compound, symmetry, theory, remark, result
trigonal ordered Ba₀.₅Sr₀.₅AgZn, "P-3m1, No. 164", r²SCAN, "metallic, and in good metals electrons carry most of the heat", κel at 300 K from the Wiedemann–Franz relation 34 W/(m K); B/G 4.03; speed of longitudinal sound waves 2.92 km/s; shear wave velocity 1.26 km/s; mean acoustic wave velocity 1.43 km/s; Debye temp. 141 K; minimum phonon thermal conductivity 0.33 W/(m K)
hexagonal DyCuPb, "P6₃mc, No. 186", r²SCAN, "metallic, and in good metals electrons carry most of the heat", κel at 300 K from the Wiedemann–Franz relation 28 W/(m K); B/G 1.52; speed of longitudinal sound waves 3.70 km/s; shear wave velocity 2.19 km/s; mean acoustic wave velocity 2.43 km/s; Debye temp. 257 K; minimum phonon thermal conductivity 0.57 W/(m K)
tetragonal HoRh₂Ge₂, "I4/mmm, No. 139", r²SCAN, "metallic, and in good metals electrons carry most of the heat", κel at 300 K from the Wiedemann–Franz relation 26 W/(m K); B/G 2.11; speed of longitudinal sound waves 4.95 km/s; shear wave velocity 2.67 km/s; mean acoustic wave velocity 2.98 km/s; Debye temp. 343 K; minimum phonon thermal conductivity 0.86 W/(m K)
Y4PNS2, P2/m, r²SCAN, "metallic, and in good metals electrons carry most of the heat", κel at 300 K from the Wiedemann–Franz relation 24 W/(m K); B/G 1.46; speed of longitudinal sound waves 6.45 km/s; shear wave velocity 3.86 km/s; mean acoustic wave velocity 4.27 km/s; Debye temp. 468 K; minimum phonon thermal conductivity 1.1 W/(m K)
tetragonal ThCu₂Si₂, "I4/mmm, No. 139", r²SCAN, "metallic, and in good metals electrons carry most of the heat", κel at 300 K from the Wiedemann–Franz relation 29 W/(m K); B/G 1.74; speed of longitudinal sound waves 5.40 km/s; shear wave velocity 3.08 km/s; mean acoustic wave velocity 3.42 km/s; Debye temp. 400 K; minimum phonon thermal conductivity 0.99 W/(m K)
monoclinic Sc₃Se₂S₂, "C2/m, No. 12", r²SCAN, "metallic, and in good metals electrons carry most of the heat", κel at 300 K from the Wiedemann–Franz relation 22 W/(m K); B/G 1.42; speed of longitudinal sound waves 5.59 km/s; shear wave velocity 3.37 km/s; mean acoustic wave velocity 3.72 km/s; Debye temp. 397 K; minimum phonon thermal conductivity 0.88 W/(m K)
EuCuSn2, Cmcm, r²SCAN, "metallic, and in good metals electrons carry most of the heat", PBEsol Wiedemann-Franz electronic thermal conductivity κel at 300 K 17 W/(m K); B/G 1.92; speed of longitudinal sound waves 3.63 km/s; shear wave velocity 2.01 km/s; mean acoustic wave velocity 2.24 km/s; Debye temp. 230 K; minimum phonon thermal conductivity 0.51 W/(m K)
tetragonal ScNiGa₅, "P4/mmm, No. 123", r²SCAN, "metallic, and in good metals electrons carry most of the heat", κel at 300 K from the Wiedemann–Franz relation 52 W/(m K); B/G 1.99; speed of longitudinal sound waves 4.93 km/s; shear wave velocity 2.70 km/s; mean acoustic wave velocity 3.01 km/s; Debye temp. 357 K; minimum phonon thermal conductivity 0.91 W/(m K)
orthorhombic ZrTi₂N, "Cmmm, No. 65", r²SCAN, "metallic, and in good metals electrons carry most of the heat", κel at 300 K from the Wiedemann–Franz relation 36 W/(m K); B/G 1.54; speed of longitudinal sound waves 7.08 km/s; shear wave velocity 4.18 km/s; mean acoustic wave velocity 4.63 km/s; Debye temp. 557 K; minimum phonon thermal conductivity 1.4 W/(m K)
orthorhombic LuNiGe₂, "Cmcm, No. 63", r²SCAN, "metallic, and in good metals electrons carry most of the heat", κel at 300 K from the Wiedemann–Franz relation 28 W/(m K); B/G 3.21; speed of longitudinal sound waves 4.16 km/s; shear wave velocity 1.95 km/s; mean acoustic wave velocity 2.19 km/s; Debye temp. 255 K; minimum phonon thermal conductivity 0.68 W/(m K)
WAlB, Cmcm, r²SCAN, "metallic, and in good metals electrons carry most of the heat", κel at 300 K from the Wiedemann–Franz relation 37 W/(m K); B/G 1.53; speed of longitudinal sound waves 6.57 km/s; shear wave velocity 3.88 km/s; mean acoustic wave velocity 4.30 km/s; Debye temp. 567 K; minimum phonon thermal conductivity 1.6 W/(m K)
trigonal LaMgAu₂Zn₂, "P-3m1, No. 164", r²SCAN, "metallic, and in good metals electrons carry most of the heat", κel at 300 K from the Wiedemann–Franz relation 21 W/(m K); B/G 5.45; speed of longitudinal sound waves 3.36 km/s; shear wave velocity 1.29 km/s; mean acoustic wave velocity 1.46 km/s; Debye temp. 159 K; minimum phonon thermal conductivity 0.44 W/(m K)
orthorhombic La₃AsS₂, "Immm, No. 71", r2SCAN+rVV10, "metallic, and in good metals electrons carry most of the heat", PBEsol Wiedemann-Franz electronic thermal conductivity κel at 300 K 44 W/(m K); B/G 1.80; speed of longitudinal sound waves 4.95 km/s; shear wave velocity 2.79 km/s; mean acoustic wave velocity 3.11 km/s; Debye temp. 310 K; minimum phonon thermal conductivity 0.66 W/(m K)
orthorhombic SrPd₄B, "Pnma, No. 62", r²SCAN, "metallic, and in good metals electrons carry most of the heat", κel at 300 K from the Wiedemann–Franz relation 38 W/(m K); B/G 2.65; speed of longitudinal sound waves 4.47 km/s; shear wave velocity 2.24 km/s; mean acoustic wave velocity 2.51 km/s; Debye temp. 293 K; minimum phonon thermal conductivity 0.76 W/(m K)